DFT results

RbLaO2 [R-3m] | LDA | computed E_gap: 3.11 eV
Sb2S3 (antimony(III) sulfide) [Cm] | r2SCAN+rVV10 | computed E_gap: 0.95 eV [experiment: Sb2S3 (Pnma): band gap = 1.62 eV]
wurtzite cadmium(II) sulfide, at 4 GPa | SCAN | computed E_gap: 1.71 eV [experiment: CdS (P63mc) at ambient pressure: band gap = 2.4 eV (295 K)]